Pd4Zn2GaSn (P4/mmm) | r2SCAN | Im ε_inter at ħω = 0.5 eV: 33 | Im ε_inter at ħω = 0.75 eV: 12 | Im ε_inter at ħω = 1 eV: 5.4 | Im ε_inter at ħω = 1.25 eV: 5.4 | Im ε_inter at ħω = 1.5 eV: 5.0 | Im ε_inter at ħω = 2 eV: 4.0
SrMg2AuSi (I4mm) | r2SCAN | V_zz(Sr): 5.57 ×10²¹ V/m² | EFG asymmetry parameter η at the Sr site: 0.00 | magnitude of the Sr quadrupole coupling constant: 41.1 MHz | max. NQR freq. (Sr): 6.85 MHz | V_zz(Mg): 0.30 ×10²¹ V/m² | EFG asymmetry parameter η at the Mg site: 0.93